First-principles data

formula	space group	method	remark	result
SnSe2/ZrSe2 bilayer	-	r²SCAN+rVV10 with HSE06 band edges	-	electron barrier from the lower sheet into the upper -0.148 eV
Sc5Zr2	C2/c, No. 15	r²SCAN	metallic, and in good metals electrons carry most of the heat	bulk over shear modulus 1.73; longitudinal sound speed 5.41 km/s; transverse sound speed 3.09 km/s; mean sound speed 3.43 km/s; Debye temperature 353 K; minimum lattice thermal conductivity 0.77 W/(m K)
film of monoclinic Cu2SiSe3(010) on tetragonal AlInP2(112) [zincblende (110)]	-	r²SCAN+rVV10	-	work of separation 1.60 J/m²; shortest distance across 2.22 Å; interface dipole 0.450 eV
Li6O2(O2)	C2/m, No. 12	r²SCAN	-	density 1.99 g/cm³; energy above competing phases 65 meV/atom; cohesive energy 3.82 eV/atom